Simulation summary

With r2SCAN+rVV10, we obtain for CsTlAsH in P3m1, #156 an absolute value of eQV_zz/h at the hydrogen nucleus of 0.091 MHz and a highest nuclear quadrupole resonance frequency of hydrogen of 0.068 MHz.
With r2SCAN+rVV10, we obtain for Hg$_3$Sb$_2$Br$_2$ in P$\bar{1}$, #2 an absolute value of eQV_zz/h at the bromine nucleus of 246 MHz and a highest nuclear quadrupole resonance frequency of bromine of 123 MHz.
With r2SCAN+rVV10, we obtain for Ba$_2$SrAl$_2$Sb$_4$ in C2/m, #12 an absolute value of eQV_zz/h at the strontium nucleus of 42.2 MHz, a highest nuclear quadrupole resonance frequency of strontium of 7.03 MHz, an Al-site V$_{zz}$ of -1.40 ×10²¹ V/m², a η$_Q$(Al) of 0.06, an absolute value of eQV_zz/h at the aluminum nucleus of 4.96 MHz and a highest nuclear quadrupole resonance frequency of aluminum of 1.49 MHz.
With DFT (r2SCAN), we obtain for LiLa$_4$CuO$_8$ in Cmmm, #65 an absolute value of eQV_zz/h at the copper nucleus of 90.5 MHz and a highest nuclear quadrupole resonance frequency of copper of 45.3 MHz.
Calculations on CaMnFeAs$_2$ in I$\bar{4}$m2, #119 with DFT (r2SCAN) yield an absolute value of eQV_zz/h at the manganese nucleus of 27.4 MHz, a highest nuclear quadrupole resonance frequency of manganese of 8.06 MHz, a Fe-site V$_{zz}$ of 6.78 ×10²¹ V/m², a η$_Q$(Fe) of 0.65, an As-site V$_{zz}$ of -5.52 ×10²¹ V/m² and a η$_Q$(As) of 0.43.
Calculations on CsNa(NO$_3$)$_2$ in C2/c, #15 with DFT (r2SCAN) yield an absolute value of eQV_zz/h at the sodium nucleus of 0.528 MHz, a highest nuclear quadrupole resonance frequency of sodium of 0.267 MHz, a N-site V$_{zz}$ of -0.25 ×10²¹ V/m², a η$_Q$(N) of 0.35, an absolute value of eQV_zz/h at the nitrogen nucleus of 0.124 MHz and a highest nuclear quadrupole resonance frequency of nitrogen of 0.104 MHz.
With r2SCAN+rVV10, we obtain for CsRbAgP in P2$_1$/m, #11 an absolute value of eQV_zz/h at the rubidium nucleus of 9.07 MHz, a highest nuclear quadrupole resonance frequency of rubidium of 4.60 MHz, an Ag-site V$_{zz}$ of -23.4 ×10²¹ V/m², a η$_Q$(Ag) of 0.09, a P-site V$_{zz}$ of -2.77 ×10²¹ V/m² and a η$_Q$(P) of 0.49.
Calculations on NaBiMgBr$_6$ in P$\bar{3}$1c, #163 with r2SCAN+rVV10 yield an absolute value of eQV_zz/h at the bismuth nucleus of 18.9 MHz, a highest nuclear quadrupole resonance frequency of bismuth of 3.15 MHz, a Mg-site V$_{zz}$ of -0.036 ×10²¹ V/m², a η$_Q$(Mg) of 0.00, an absolute value of eQV_zz/h at the magnesium nucleus of 0.173 MHz and a highest nuclear quadrupole resonance frequency of magnesium of 0.052 MHz.